[HSE06 with spin–orbit coupling] Bi₃InS₆ in #160, positive charge carriers (holes): Seebeck coefficient (1e+19 cm⁻³ doping, 900 K) = 441 μV K⁻¹, Seebeck coefficient (1e+20 cm⁻³ doping, 900 K) = 262 μV K⁻¹, Seebeck coefficient (1e+21 cm⁻³ doping, 900 K) = 143 μV K⁻¹
[DFT (PBEsol)] HgGeSe in #156: lowest Γ-point phonon frequency excluding acoustic modes (imaginary reported as negative) = 69.06 cm^-1
[r2SCAN meta-GGA] (001) Fe₂MnAl surface in #107, 2 Fe termination above MnAl: work function = 4.52 eV
[r2SCAN+rVV10] C₁₀H₁₈N₂NiO₈ in #14: C 2p PDOS per atom integrated over occupied states = 2.6, centre of gravity of the occupied C 2p states with respect to the top of the valence band = -6.39 eV, O 2p PDOS per atom integrated over occupied states = 4.8, centre of gravity of the occupied O 2p states with respect to the top of the valence band = -4.88 eV
[r2SCAN meta-GGA] Hf2PdAl3 in P63/mmc: shear modulus μ = 90.3 GPa, modulus of elasticity in tension = 223 GPa, Poisson's ratio = 0.23, ρ_calc = 8.93 g/cc, inverse volume compressibility = 140 GPa, universal elastic anisotropy index = 0.00
[r2SCAN meta-GGA] Pd8AlSb2 in Immm: unscreened free-electron (Drude) plasma energy = 4.55 eV, smallest principal value of unscreened ħω_p = 3.87 eV, plasmonic quality factor −ε_1/ε_2 at 633 nm = 0.36, solar absorptivity of the opaque material = 37 %, luminous transmittance of a 10 nm thick film = 26 %, hyperbolic window width = 0.00 eV
[PBEsol+D3] MgHg₅Se₄Te₂ in #156: formation enthalpy = -0.26 eV per atom
[r2SCAN with spin–orbit coupling] Zn₅Al₂S₈ in #119, free carriers (electrons): maximum power factor divided by relaxation time at 300 K = 4.3 ×10¹⁰ W/(m K² s), maximum power factor divided by relaxation time at 600 K = 16 ×10¹⁰ W/(m K² s), maximum power factor divided by relaxation time at 900 K = 35 ×10¹⁰ W/(m K² s)
[DD-RSH-CAM] Na2BeB2O5 in C2/c, interstitial O (remark: further charges may be stable): (+1/0) thermodynamic transition level above the valence band edge = 2.48 eV, (+1/0) thermodynamic transition level below the conduction band edge = 7.16 eV, (0/-2) thermodynamic transition level above the valence band edge = 5.22 eV, (0/-2) thermodynamic transition level below the conduction band edge = 4.42 eV
[r2SCAN+U] Na₂UPuBr₈ in #10: convex hull distance ΔE_hull = 39 meV atom⁻¹, ρ_calc = 4.65 g/cc
[r2SCAN+rVV10] amorphous Ta84Al16 oxide (remark: a learned potential made the glass): volumetric mass density = 6.914 g/cc, modulus of elasticity in tension = 85.285 GPa, mean coordination of the cations = 5.372, avg. bond length = 1.930 Å, formation energy per atom (E_form) = -3.042 eV per atom
[r2SCAN meta-GGA] NbRh on AlN(000-1): energy per unit interface area = 1.91 J/m2